With EAM (force field), we obtain for Ta5W4Mo in P4/mmm a cell volume (10 atoms) of 167.6 Å³. With r2SCAN+rVV10, we obtain for KNi2AlO6 (potassium nickel aluminum oxide) in Cmcm, orthorhombic a conventional cell volume (40 atoms) of 507.2 Å³. Calculations on ordered Hf0.5Zr0.5Mo2O8 in C2, monoclinic with SevenNet-0 (machine-learned potential) yield a volume of the conventional unit cell (44 atoms) of 597.6 Å³. With r2SCAN, we obtain for the Sn-Au-In-Bi compound SnAu2InBi in P3m1, trigonal a conventional cell volume of 282.0 Å³ and a number of formula units Z of 2. With r2SCAN, we obtain for MoV3S8 in C2/m a unit-cell volume (24 atoms) of 399.8 Å³. With HSE06, we obtain for tetragonal TiRh a volume of the conventional unit cell of 29.20 Å³, a number of atoms in the cell of 2 and a volume per atom of 14.60 Å³. Calculations on C14H23NO2 in P-1, triclinic with r2SCAN+rVV10 yield a unit cell volume (Z = 2) of 576.0 Å³ and a volume per atom of 7.200 Å³. With r2SCAN, we obtain for Mg3Ti2H (magnesium titanium hydride) in Cmcm, orthorhombic a volume of the unit cell (Z = 4) of 408.2 Å³. Calculations on Sn5GeC4 in Imm2, orthorhombic with AM05 yield a cell volume of 359.9 Å³ and a number of formula units Z of 2. With PBEsol, we obtain for YGa5Al2O12 (yttrium gallium aluminum oxide) in R3, rhombohedral a unit-cell volume (hexagonal axes) of 597.6 Å³ and a number of atoms in the cell of 60. Calculations on the Ag-Cu-Zn compound AgCu4Zn5 in P4/mmm, tetragonal with r2SCAN+D3(BJ)-ATM yield a unit cell volume of 129.0 Å³ and a number of atoms in the cell of 10. Calculations on Mg5CdS6 (magnesium cadmium sulfide) in C2/m, monoclinic with r2SCAN yield a unit cell volume of 434.9 Å³ and a number of formula units Z of 2. Calculations on the Nb-Sn-Bi compound NbSn2Bi in P-1, triclinic with r2SCAN+rVV10 yield a unit cell volume (24 atoms) of 598.8 Å³. Calculations on α-quartz germanium dioxide with rigid-ion Morse (force field) yield a conventional cell volume of 149.6 Å³ and a number of formula units Z of 3. With HSE06, we obtain for CuZn2AlSi2O8 in R3, rhombohedral a unit-cell volume (hexagonal axes, 126 atoms) of 1549 Å³. Calculations on FrK2NbO4 (francium potassium niobium oxide) in I-42m, tetragonal with vdW-DF-cx yield a cell volume (Z = 2) of 349.6 Å³.